compound, symmetry, method, unit cell volume [Å³], number of atoms in the cell, volume per atom [Å³]
MnIr2Al, P4/mmm, PET-OMat-S (machine-learned potential), 55.35, 4, 13.84